CaMg2P2 (P-3m1) | r2SCAN+rVV10 | mean refractive index change per unit pressure 2.41 10⁻³ per GPa | max. stress optical coefficient (SOC) 8.77 per TPa | maximum acousto-optic figure of merit M_2 for longitudinal waves 1.29 10⁻¹⁵ s³/kg | Brillouin figure (n⁷p²/ρv)_max 158 10⁻⁹ m² s/kg